Computed values

1. monoclinic TaCo2Al5 (space group No. 10): r2SCAN+rVV10 unit cell volume (8 atoms) 111.2 Å³
2. rhombohedral BaNiCu2 (space group No. 166): SevenNet-0 (machine-learned potential) volume of the unit cell (hexagonal axes, 12 atoms) 253.5 Å³
3. orthorhombic Cs4Au2BiP (space group No. 38): r2SCAN+rVV10 unit cell volume (Z = 2) 611.4 Å³, volume per atom 38.21 Å³
4. cubic strontium titanium trioxide (space group No. 221): PBEsol unit cell volume (5 atoms) 58.98 Å³, volume per atom 11.80 Å³